cubic Y12Ni6Bi (Im-3, No. 204) | r2SCAN | electric field gradient V_zz at Bi 0.00 ×10²¹ V/m²
orthorhombic VNiRuPt (Pmmm, No. 47), 99Ru Mössbauer effect | r2SCAN | isomer shift (IS) at the Ru site relative to Ru metal -0.10 mm/s | e²qQ for Ru -0.42 mm/s | electric field gradient V_zz at Ru -5.37 ×10²¹ V/m² | η_Q(Ru) 0.79
Ba6OSe3S2 (C2/m), holes | HSE06+SOC | (S²σ/τ)_max at T = 300 K 9.7 ×10¹⁰ W/(m K² s) | (S²σ/τ)_max at T = 600 K 27 ×10¹⁰ W/(m K² s) | (S²σ/τ)_max at T = 900 K 39 ×10¹⁰ W/(m K² s)
triclinic C15H15NO8 (P-1, No. 2), self-trapped hole (STH) | r²SCAN+rVV10 | self-trapping energy 0.49 eV | level position above the VBM 1.07 eV | strain energy of the distorted lattice 0.58 eV
orthorhombic Ba2MgBiSb (Cmc21, No. 36), substitutional lithium on the magnesium site (Li_{Mg}), in the growth environment that most promotes this defect | r²SCAN+rVV10 with HSE06 band edges | formation energy with the Fermi level at midgap 0.31 eV
Co4PdSe8 (F-43m) | r2SCAN | K_0 75 GPa
sulvanite-type copper niobium selenide, neutral copper vacancy defect (Vac_{Cu}), copper chemical potential at its upper limit | r2SCAN | formation energy before relaxation 1.15 eV
orthorhombic RbPrHgSe3 (Cmcm, No. 63) | r²SCAN+rVV10 | shortest Hg–Se bond length 2.61 Å | shortest Pr–Se bond length 3.01 Å | shortest Rb–Se bond length 3.43 Å
(1 0 0)-oriented monoclinic Ag2NiCr2S6 surface (C2/m, No. 12), S-terminated, with 2 S beneath, from the bulk band edges | r2SCAN | surface EA 5.5 eV
hexagonal Zr3Cu4P2 (P-62m, No. 189) | r2SCAN | volume-specific absorption cross-section σ_abs/V of a small sphere in H₂O (400–700 nm) 13 μm²/μm³ | volume-specific absorption cross-section σ_abs/V of a small sphere in H₂O (700–1350 nm) 4.5 μm²/μm³
1T-chromium diselenide, double counting: fixed, kelvin: 600 | PBEsol+DMFT at 600 K with a fixed double counting | magnetic-ion contribution to the states at the poorer edge of the DMFT gap (0 if there is no gap or a wide band sets it) 0.00 %
amorphous (Al2O3)0.53(La2O3)0.47 | r²SCAN+rVV10 (remark: a learned potential made the glass) | optical dielectric constant 3.50 | total static dielectric constant 15.9
hexagonal thallium cobalt trichloride (TlCoCl3) (P63/mmc, No. 194) | r2SCAN (remark: doubtful: the cells may be in different spin or electronic states, so their differences needn't come from the stated change; without LO-TO splitting) | highest Γ-point phonon frequency 287 1/cm
tetragonal Y2CuZnBi2O2 (P-4m2, No. 115) | PBEsol | E_form -1.6 eV/atom
Li2Rh2GeO6 (C2/m) | r²SCAN shifted to the HSE06 gap | direct absorption onset at α = 1 μm⁻¹ 3.89 eV | calculated absorption onset energy minus bandgap 0.17 eV | direct absorption onset at α = 10 μm⁻¹ 4.05 eV | linear absorption coefficient (direct transitions, 589 nm) 0.00 per μm | theoretical maximum power conversion efficiency of a 0.5 μm thick solar cell from direct absorption 0.1 %
monoclinic ordered Mg0.625Zn0.375 (C2/m, No. 12) | r2SCAN | spectral width of the indefinite-permittivity range 0.00 eV | mean imaginary part of the interband dielectric function from 800 to 2500 nm 84
Sr(NO2)2·H2O (P21) | r2SCAN | B/G 2.15 | longitudinal acoustic velocity 4.70 km s⁻¹ | shear sound velocity 2.52 km s⁻¹ | Debye-averaged speed of sound 2.81 km s⁻¹ | θ_Debye 362 K | minimum phonon thermal conductivity 1.0 W/(m·K)
orthorhombic Zr6Zn5Al (Immm, No. 71) | r2SCAN | optical reflectivity R at 450 nm 55 % | optical reflectivity R at 550 nm 58 % | optical reflectivity R at 633 nm 57 % | optical reflectivity R at 650 nm 56 %
Rb3Sc2F9 (R-3c) | r²SCAN shifted to the HSE06 gap | direct absorption onset at α = 1 μm⁻¹ 9.31 eV | calculated absorption onset energy minus bandgap 0.18 eV | direct absorption onset at α = 10 μm⁻¹ 9.47 eV | linear absorption coefficient (direct transitions, 589 nm) 0.00 per μm | theoretical maximum power conversion efficiency of a 0.5 μm thick solar cell from direct absorption 0.0 %
monoclinic Mo2O2BrCl5 (P21, No. 4), double counting: following, bands: pbesol, kelvin: 600 | PBEsol+DMFT at 600 K, paramagnetic | maximum single-axis long-lived local moment of the paramagnetic phase from DMFT 0.88 μB | largest single-axis instantaneous local moment from dynamical mean-field theory 1.73 μB
tetragonal HfTiMoCu (P4mm, No. 99), using the HfTiMoPd cell parameters | PBEsol | N(E) within ~0.2 eV of E_F 0.933 states/eV per atom | mean Fermi velocity ⟨v_F⟩ 3.457 10⁵ m/s
tetragonal Cs2PaI5Br (I4mm, No. 107) | HSE06 | calculated minimum direct energy gap 3.24 eV
CuPd3O4 (Cmmm) | r²SCAN+rVV10 | volume 12 Å3/atom
monoclinic CdHg4Se2S3 (C2, No. 5) | Hartree-Fock (remark: doubtful: it includes the strain energy of another functional's geometry) | ΔE_mix vs. I-4 CdHg4Se5 and I-4 CdHg4S5 4.938 meV atom⁻¹
rhombohedral Na3AgNp3S8 (R-3m, No. 166) | HSE06 | calculated bandgap energy 1.3 eV
triclinic C10H16MoN6 (P-1, No. 2) | r²SCAN+rVV10 | hole effective mass at 6° from [111] 7.5 m₀ | hole effective mass at 12° from [1−11] 18 m₀
LiH4IO6·H2O (P-1), electrons | HSE06+SOC | thermopower at 300 K for a doping level of 1e+18 cm⁻³ -463 uV/K | thermopower at 300 K for a doping level of 1e+19 cm⁻³ -268 uV/K | thermopower at 300 K for a doping level of 1e+20 cm⁻³ -103 uV/K | thermopower at 300 K for a doping level of 1e+21 cm⁻³ -21 uV/K
Cu4FeAl3O8 (P2/m) | r²SCAN+U | E_form -2.1 eV/atom
KCN (Pnma) | LDA | volume 35 Å3/atom
SrGe2F6 (C2/m), (201) surface, ending in F over GeF2, from the bulk band edges | r²SCAN+rVV10 | valence band maximum below the vacuum level 6.6 eV
tetragonal SrPdAgSb2 (I-4m2, No. 119) | r²SCAN+rVV10 | mean net atomic charge of Sr from Bader analysis 1.43 e | mean net atomic charge of Pd from Bader analysis -0.54 e | mean net atomic charge of Ag from Bader analysis -0.17 e | mean net atomic charge of Sb from Bader analysis -0.36 e
orthorhombic HfIr (Cmcm, No. 63) | r2SCAN | E_form -1.1 eV/atom; vs measured: HfIr (phase not stated): formation enthalpy = -196.1 kJ/mol (crystal structure not reported)